Simulation summary

Formula, Space group, Functional, Total magnetic moment per atom [Bohr magnetons per atom]
kagome Bi5Ti3Cs, -, PBE+D3, 0.00
TiNbO4, Cmmm, r2SCAN+U, 0.16
FeNi14Rh, Amm2, r2SCAN meta-GGA, 0.88
tetragonal Ni9V2Ti, "P4/mmm, tetragonal", r2SCAN meta-GGA, 0.00